Simulation summary

Formula & Space group & Method & Result \\
\hline
CrMo2Te4Se2 & R3m & r2SCAN+rVV10 & chromium 3d occupation number per atom 4.9; chromium 3d band centre (filled states only, Fermi level at zero) -2.05 eV; molybdenum 4d occupation number per atom 5.5; molybdenum 4d band centre (filled states only, Fermi level at zero) -2.21 eV; tellurium 5s occupation number per atom 1.8; tellurium 5s band centre (filled states only, Fermi level at zero) -11.22 eV \\
Y$_{4}$Ga$_{5}$Si$_{2}$ & P2/m & DFT (r2SCAN) & silicon 3p occupation number per atom 2.9; silicon 3p band centre (filled states only, Fermi level at zero) -3.52 eV \\
BaScPt$_{2}$Ga$_{2}$ & P-3m1 & DFT (r2SCAN) & barium 5p occupation number per atom 6.0; barium 5p band centre (filled states only, Fermi level at zero) -13.67 eV; scandium 3d occupation number per atom 1.8; scandium 3d band centre (filled states only, Fermi level at zero) -2.57 eV; platinum 5d occupation number per atom 9.0; platinum 5d band centre (filled states only, Fermi level at zero) -3.41 eV \\
RbCuAuCl6 & P1 & r2SCAN+U+rVV10 & chlorine 3p occupation number per atom 5.5; barycentre of the filled part of the Cl 3p band referenced to the valence band edge E$_{v}$ -1.78 eV \\
Ba$_{2}$MgSbO$_{6}$ & R-3m & DFT (r2SCAN) & oxygen 2p occupation number per atom 5.2; oxygen 2p band centre (filled states only, Fermi level at zero) -1.69 eV \\
CmSF & P4/nmm & DFT (r2SCAN) & fluorine 2p occupation number per atom 5.5; barycentre of the filled part of the F 2p band referenced to the valence band edge E$_{v}$ -5.58 eV \\
HfZr$_{2}$NiCu$_{2}$Al$_{3}$ & Amm2 & DFT (r2SCAN) & hafnium 5d occupation number per atom 3.1; hafnium 5d band centre (filled states only, Fermi level at zero) -2.14 eV; zirconium 4d occupation number per atom 3.1; zirconium 4d band centre (filled states only, Fermi level at zero) -1.96 eV; nickel 3d occupation number per atom 8.8; nickel 3d band centre (filled states only, Fermi level at zero) -2.42 eV \\
V$_{4}$CH$_{3}$ & R-3m & DFT (r2SCAN) & vanadium 3d occupation number per atom 4.0; vanadium 3d band centre (filled states only, Fermi level at zero) -2.18 eV; carbon 2p occupation number per atom 3.3; carbon 2p band centre (filled states only, Fermi level at zero) -4.63 eV; hydrogen 1s occupation number per atom 1.2; hydrogen 1s band centre (filled states only, Fermi level at zero) -7.19 eV \\
LuScO2 & R-3m & DFT (r2SCAN) & oxygen 2p occupation number per atom 4.9; oxygen 2p band centre (filled states only, Fermi level at zero) -5.69 eV \\
BaZn(CO3)2 & R-3 & DFT (r2SCAN) & barium 5p occupation number per atom 6.0; barycentre of the filled part of the Ba 5p band referenced to the valence band edge E$_{v}$ -10.48 eV; zinc 3d occupation number per atom 10; barycentre of the filled part of the Zn 3d band referenced to the valence band edge E$_{v}$ -3.91 eV; carbon 2p occupation number per atom 1.4; barycentre of the filled part of the C 2p band referenced to the valence band edge E$_{v}$ -5.96 eV \\
Sr$_{3}$Pd$_{4}$Zn$_{4}$ & I-43m & DFT (r2SCAN) & palladium 4d occupation number per atom 9.6; palladium 4d band centre (filled states only, Fermi level at zero) -3.02 eV; zinc 3d occupation number per atom 10; zinc 3d band centre (filled states only, Fermi level at zero) -7.24 eV \\
NiSc$_{6}$S$_{4}$ & Cmcm & DFT (r2SCAN) & nickel 3d occupation number per atom 8.8; nickel 3d band centre (filled states only, Fermi level at zero) -2.08 eV; scandium 3d occupation number per atom 1.9; scandium 3d band centre (filled states only, Fermi level at zero) -2.72 eV; sulfur 3p occupation number per atom 4.8; sulfur 3p band centre (filled states only, Fermi level at zero) -5.49 eV \\
Rb2Pt(OH)6 & P-3 & r2SCAN+rVV10 & rubidium 4p occupation number per atom 6.0; barycentre of the filled part of the Rb 4p band referenced to the valence band edge E$_{v}$ -9.44 eV; platinum 5d occupation number per atom 7.7; barycentre of the filled part of the Pt 5d band referenced to the valence band edge E$_{v}$ -3.12 eV; oxygen 2p occupation number per atom 5.0; barycentre of the filled part of the O 2p band referenced to the valence band edge E$_{v}$ -3.50 eV \\
WMoGe$_{4}$ & P4/mmm & DFT (r2SCAN) & germanium 4p occupation number per atom 2.6; germanium 4p band centre (filled states only, Fermi level at zero) -4.58 eV \\
C$_{22}$H$_{26}$N$_{4}$O$_{4}$ & P-1 & r2SCAN+rVV10 & nitrogen 2p occupation number per atom 3.4; barycentre of the filled part of the N 2p band referenced to the valence band edge E$_{v}$ -4.55 eV \\
Zn$_{2}$(TeO$_{3}$)F$_{2}$ & Pnma & DFT (r2SCAN) & oxygen 2p occupation number per atom 5.1; barycentre of the filled part of the O 2p band referenced to the valence band edge E$_{v}$ -2.69 eV; fluorine 2p occupation number per atom 5.8; barycentre of the filled part of the F 2p band referenced to the valence band edge E$_{v}$ -3.53 eV \\